First-principles data

Compound, Symmetry, Method, Unit-cell volume (hexagonal axes) [Å³], Number of atoms in the cell
Al2NAs, R3m, PBE, 195.7, 12